PET-MAD-S 1.6 (machine-learned potential) predicts that Ba3TiSn2O9 (P-3m1, No. 164) has a cell volume (15 atoms) of 204.8 Å³.